rhombohedral Ba3RhMn2O9 in R3m by PET-OMat-S (machine-learned potential) -> conventional cell volume (hexagonal axes) 627.0 Å³, number of formula units Z 3
zinc-blende manganese monoselenide in F-43m by PBEsol (remark: not the ground state) -> cell volume 196.8 Å³, number of formula units Z 4
tetragonal K2Ag(CN)2 in I4/mmm by r²SCAN -> cell volume 674.5 Å³, number of atoms in the cell 28
MgTlBi in F-43m by HSEsol -> conventional cell volume (Z = 4) 348.9 Å³
Ti3IrPtIn3 in P-6 by r²SCAN -> volume of the conventional unit cell (Z = 1) 143.0 Å³
orthorhombic SrZnAl3 in Cmcm by r²SCAN -> unit cell volume 421.2 Å³, number of atoms in the cell 20
orthorhombic lead(II) titanate (PbTiO3) in Imma by SCAN+rVV10 -> unit cell volume 261.4 Å³, number of formula units Z 4
trigonal SrZn7O8 in P3m1 by r²SCAN -> unit-cell volume (Z = 1) 205.1 Å³